Calculated properties

intermetallic BaPdCuIn in R3m, rhombohedral by r2SCAN meta-GGA -> unscreened Drude plasma energy 4.99 eV, smallest principal Drude plasma energy ħω_p 2.41 eV, lowest volume plasmon energy Ep 9.08 eV, localised surface plasmon Q factor (−ε1/ε2) for 633 nm light 0.43, solar absorptance of an opaque sample 40 %, visible light transmission (VLT) through a 10 nm film 48 %